Simulation summary

Li2Se2O7 (001) in P-1, no. 2 was studied in r²SCAN, where its surface energy per unit area equals 0.2 J/m2.